Computed values

[r²SCAN+rVV10] C17H17FO2 in P-1: C–H nearest-neighbor distance = 1.08 Å, C–O nearest-neighbor distance = 1.22 Å, nearest-neighbour C–C distance = 1.33 Å, C–F nearest-neighbor distance = 1.36 Å
[DFT (r2SCAN)] CaTiSi2O7 in C2: formation energy per atom = -3.21 eV/atom
[DFT (r2SCAN)] Sc5Ru4Pb in P4/mmm: position of the reflectivity dip = 440 nm, reflectivity at the dip wavelength = 42 %
[r²SCAN+rVV10 and r²SCAN] BaIn2Se2S2 in Cccm: mean energy of the longitudinal polar phonons = 27 meV
[r²SCAN+U] Co3MnTe4 in P-43m (remark: without LO-TO splitting): highest-frequency Γ mode without LO–TO splitting = 221 cm-1
[r²SCAN+rVV10 with HSE06 band edges] SeO2(100) [P4_2/mbc]/ZnSiN2(010) [Pna2_1]: valence band step from ZnSiN2 to SeO2 = -1.96 eV, conduction band step from ZnSiN2 to SeO2 = -1.83 eV
[SevenNet-l3i5 (machine-learned potential)] VCrC in P-31m: softest optical mode frequency at q = 0 (negative if unstable) = 89.77 cm-1
[hybrid DFT (HSE06)] bixbyite scandium oxide, Zr_Sc defect: magnetic moment (q = +1) = 0 μB, magnetic moment (q = -1) = 0 μB
[PET-OMat-S (machine-learned potential)] MgCu2PbTe4 in I-42m: formation energy per atom = -0.27 eV/atom
[r²SCAN+rVV10] Rb2NpSe3 in C2/m: C11 = 60.9 GPa, C12 = 20.9 GPa, C13 = 19.3 GPa, C22 = 60.1 GPa, C23 = 18.8 GPa, C33 = 50.5 GPa
[DFT (r2SCAN)] K4CaUSi4O14 in P-4n2: ⟨V_Bader⟩(K) = 20.7 Å^3, ⟨V_Bader⟩(Ca) = 11.8 Å^3, ⟨V_Bader⟩(U) = 14.4 Å^3, ⟨V_Bader⟩(Si) = 2.8 Å^3, ⟨V_Bader⟩(O) = 17.7 Å^3
[r²SCAN+rVV10] Na2BaVSe4 in I-42m: ⟨V_Bader⟩(Na) = 10.4 Å^3, ⟨V_Bader⟩(Ba) = 28.9 Å^3, ⟨V_Bader⟩(V) = 11.4 Å^3, ⟨V_Bader⟩(Se) = 40.6 Å^3
[hybrid DFT (HSE06)] C10H8O2 in P2_1: calculated band gap = 3.70 eV
[DFT (r2SCAN)] Mn2CoPt8 in C2/m: Fermi-level DOS including spin-orbit effects = 0.71 per eV per atom, cohesive energy E_c including the spin-orbit interaction = 5.07 eV/atom
[r²SCAN+U] BaV3O8 in P2_1/m, (10-1) face, terminated by O over V, O, 2 O and VO2: γ_surf = 0.51 J m⁻²
[DFT (r2SCAN)] FeRhPd6 in P4/mmm: magnetic moment = 0.84 Bohr magnetons per atom